Computed values

Within DFT (PBE), orthorhombic hafnium nickel antimonide HfNiSb (Pnma) is found to have a net spin moment of 0.00 μ_B/atom.